Calculated properties

Cs2AuCl (cesium gold chloride) [R-3m, No. 166] was studied in HSE06 hybrid DFT, where its unit cell volume (hexagonal axes) equals 569.2 Å³ and its number of atoms in the cell equals 12.
Within B1WC, Mg2ZnBN3 [P63/mmc] is found to have a unit cell volume of 167.2 Å³, a number of formula units Z of 2 and a volume per atom of 11.94 Å³.
Within PET-OMat-S (machine-learned potential), α-CsSb [P2_12_12_1, No. 19] is found to have a unit cell volume of 798.0 Å³ and a number of atoms in the cell of 16.
MoSe4 (molybdenum selenide) [P4/mmm, No. 123] was studied in r2SCAN+rVV10, where its unit cell volume equals 108.2 Å³ and its number of atoms in the cell equals 5.
Rb2SiF6 [Fm-3m, No. 225] was studied in r2SCAN+rVV10, where its unit cell volume (Z = 4) equals 571.3 Å³ and its volume per atom equals 15.87 Å³.
Within HSE06 hybrid DFT, Cd3P2O8 [P-1] is found to have a unit cell volume (Z = 1) of 176.2 Å³.
cubic SrSnO3 [Pm-3m, No. 221] was studied in rigid-ion Morse (force field), where its unit cell volume equals 67.32 Å³ and its number of formula units Z equals 1.
Ca2Cd2AsS2Cl [Imm2] was studied in DFT (PBEsol), where its unit cell volume equals 374.8 Å³ and its number of formula units Z equals 2.
ZnP2 (zinc phosphide) [P6_3/mmc, No. 194] was studied in DFT (PBEsol), where its unit cell volume (6 atoms) equals 92.00 Å³ and its volume per atom equals 15.33 Å³.
NaLiSe (sodium lithium selenide) [P4_2/mmc, No. 131] was studied in HSE06 hybrid DFT, where its unit cell volume equals 134.9 Å³ and its number of atoms in the cell equals 6.
Within PET-OMAD-S (machine-learned potential), AgHg2GaS4 (silver mercury gallium sulfide) [Pmn2_1, No. 31] is found to have a unit cell volume of 369.0 Å³ and a number of atoms in the cell of 16.
ZrSeS [P2/m] was studied in rev-vdW-DF2, where its unit cell volume (6 atoms) equals 143.0 Å³.
Within PET-OMat-S (machine-learned potential), HfNbAlC [P-3m1] is found to have a unit cell volume of 126.0 Å³ and a number of formula units Z of 2.
Within r2SCAN meta-GGA, V4S7 (vanadium sulfide) [P2_1/m, No. 11] is found to have a unit cell volume of 541.9 Å³ and a number of atoms in the cell of 22.
ScZrRh2 intermetallic [Fm-3m, No. 225] was studied in r2SCAN meta-GGA, where its unit cell volume equals 275.3 Å³ and its number of formula units Z equals 4.
TiNi2Zn intermetallic [P4/mmm, No. 123] was studied in r2SCAN meta-GGA, where its unit cell volume (Z = 1) equals 50.00 Å³.
Within DFT (PBE), CsTlI2Br [P4/mmm, No. 123] is found to have a unit cell volume of 232.2 Å³ and a number of atoms in the cell of 5.
V2NiSi2 [P4/mbm] was studied in r2SCAN meta-GGA, where its unit cell volume equals 124.2 Å³ and its number of atoms in the cell equals 10.
Within PET-MAD-S 1.6 (machine-learned potential), Fr2Te3 [Cmc21] is found to have a unit cell volume (Z = 4) of 959.6 Å³.
Within r2SCAN+rVV10, BaCuPS4 [I-4, No. 82] is found to have a unit cell volume (14 atoms) of 359.1 Å³.
Within r2SCAN meta-GGA, ZrFeCo2 intermetallic [Fm-3m, No. 225] is found to have a unit cell volume (Z = 4) of 224.0 Å³.
RbBrF2 [P6_3/mmc, No. 194] was studied in AM05, where its unit cell volume equals 222.6 Å³ and its number of formula units Z equals 2.
SmMn6Si6 (samarium manganese silicide) [P6/mmm, No. 191] was studied in DFT (PBE), where its unit cell volume equals 175.5 Å³ and its number of formula units Z equals 1.
Within GFN1-xTB (tight binding), AlInPAs [R3m, No. 160] is found to have a unit cell volume (hexagonal axes, 12 atoms) of 284.1 Å³.
CaV2Se4 (calcium vanadium selenide) [Pnma, No. 62] was studied in DFT (PBEsol), where its unit cell volume (28 atoms) equals 566.4 Å³.
Within r2SCAN+U, YCr2Mo5O12 [R3] is found to have a unit cell volume (hexagonal axes, Z = 3) of 700.8 Å³.
Within DFT (PBE), ZrRuSi (zirconium ruthenium silicide) [P-62m, No. 189] is found to have a unit cell volume (Z = 3) of 144.3 Å³.
Within r2SCAN+SOC, Cu7Tl intermetallic [Fm-3m, No. 225] is found to have a unit cell volume (Z = 4) of 414.6 Å³.
La4Rh3Ga16 intermetallic [P4/mmm, No. 123] was studied in r2SCAN meta-GGA, where its unit cell volume equals 448.3 Å³ and its number of formula units Z equals 1.
Zr2CSn MAX phase was studied in DFT (PBEsol), where its unit cell volume (8 atoms) equals 140.7 Å³.
Within r2SCAN-L, Sc2Ni3Rh3B4 [Cmmm] is found to have a unit cell volume of 280.3 Å³ and a number of atoms in the cell of 24.
Within DFT-LDA, S [P3_121, No. 152] is found to have a unit cell volume of 63.72 Å³, a number of atoms in the cell of 3 and a volume per atom of 21.24 Å³.